Simulation summary

formula & space group & functional & remark & alloy formation enthalpy from the F4̄3m parent compounds CuI and AgI [meV atom⁻¹] \\
\hline
Cu3AgI4 & P-43m & HSE & doubtful: it includes the strain energy of another functional's geometry & 8.721 \\